Pd$_4$PtSb$_2$ (P4/mmm, No. 123)
functional: r²SCAN
states at the Fermi level per eV per atom of its element (Pd 4d): 0.40
states at the Fermi level per eV per atom of its element (Pt 5d): 0.47
states at the Fermi level per eV per atom of its element (Sb 5s): 0.089
states at the Fermi level per eV per atom of its element (Sb 5p): 0.61

YFeCoB$_2$(001) surface (I$\bar{4}$m2, No. 119), half a layer of Y termination above B
functional: r²SCAN
work function: 1.93 eV

InBi (P4/nmm), Al substituting for In, 1 in 16
functional: HISS
density of states within about 0.4 eV of the Fermi level: 0.265 states/eV per atom

Be$_2$SSe (P$\bar{4}$m2, No. 115), at 8 gigapascals
functional: HSE12s
computed band gap: 3.18 eV

Er$_2$HfS$_5$ (Pnma, No. 62), $\mathrm{V_{Hf}}$
functional: r²SCAN with HSE06 band edges
remark: further charges may be stable
emission width at 300 K (hole capture at charge -4): 0.27 eV

Sc$_5$RuAl$_4$ (P4/mmm, No. 123)
functional: r²SCAN
bulk modulus: 92 GPa

cubic antiperovskite Ca3AuN, -2.4% strain applied along the [001] axis
functional: PET-MAD-S 1.6 (machine-learned potential)
lowest optical phonon at the zone centre (negative if imaginary): 69.05 cm⁻¹

trilithium hexafluoroaluminate (Li$_3$AlF$_6$) (Pna2$_1$, No. 33), evaluated at temperature T = 300 K
functional: r²SCAN
lattice thermal conductivity within one 100 nm grain (a): 1.9 W/(m K)
lattice thermal conductivity within one 100 nm grain (b): 2.3 W/(m K)
lattice thermal conductivity within one 100 nm grain (c): 2.7 W/(m K)

Ta$_3$Ru$_4$Cu (Pmmm, No. 47), under uniaxial strain of +1.5% in the [001] direction
functional: HISS+SOC
volume: 15.0 Å³/atom

1T-vanadium ditelluride (P$\bar{3}$m1, No. 164)
functional: r²SCAN
density of states within about 0.4 eV of the Fermi level: 0.704 states/eV per atom
spin polarisation near the Fermi level: 71.45 %
largest spin moment on one atom: 1.618 μB

β-tungsten monoboride(001) surface, half a layer of WB termination above WB
functional: r²SCAN
work function: 4.17 eV

ScCuIn (P$\bar{6}$2m, No. 189)
functional: r²SCAN
absorption of a small sphere in water (400 to 700 nm): 17 μm²/μm³
absorption of a small sphere in water (700 to 1350 nm): 4.6 μm²/μm³

RhPt$_2$Au (R$\bar{3}$m, No. 166)
functional: r²SCAN
elastic constant (C11): 327 GPa
elastic constant (C12): 166 GPa
elastic constant (C13): 155 GPa
elastic constant (C33): 319 GPa
elastic constant (C44): 44.9 GPa
elastic constant (C14): 18.8 GPa

Cu2Sc2SO3 (Cm)
functional: optPBE-vdW
hole mass (harmonic mean over directions): 1.000 m_e

ScMgPd$_2$Ga$_2$ (P$\bar{3}$m1, No. 164)
functional: r²SCAN
nearest neighbours (Pd–Ga): 2.53 Å
nearest neighbours (Mg–Pd): 2.91 Å
nearest neighbours (Sc–Ga): 2.96 Å

NaMnHfS$_4$ (Cm, No. 8)
functional: r²SCAN
states at Fermi level with spin-orbit coupling: 0.18 per eV per atom
cohesive energy with spin-orbit coupling: 4.56 eV/atom